Computed values

With r²SCAN, we obtain for SrPd2PtAs (P4/nmm) a L* of 76, a redness (a*) of -1, a b* value of 7 and a chroma in the CIE L*a*b* colour space of 7. Calculations on IrNb3S6 (P6_322) with r²SCAN yield a L* of 70, a redness (a*) of -1, a b* value of 3 and a chroma in the CIE L*a*b* colour space of 3. With r²SCAN, we obtain for La2Pt4Zn3Ga (P-4m2) a L* of 76, a redness (a*) of 9, a b* value of 1 and a chroma in the CIE L*a*b* colour space of 9. Calculations on Sc5Ni6Al (Immm) with r²SCAN yield a L* of 66, a redness (a*) of 5, a b* value of -3 and a chroma in the CIE L*a*b* colour space of 6. With r²SCAN, we obtain for Sr2Rh12P7 (P-3) a L* of 77, a redness (a*) of 1, a b* value of 0.00 and a chroma in the CIE L*a*b* colour space of 1. Calculations on La2Mg4PdAg (Amm2) with r²SCAN yield a L* of 85, a redness (a*) of 1, a b* value of 2 and a chroma in the CIE L*a*b* colour space of 2. With r²SCAN, we obtain for CePt3 (Pm-3m) a L* of 80, a redness (a*) of -4, a b* value of -3 and a chroma in the CIE L*a*b* colour space of 5.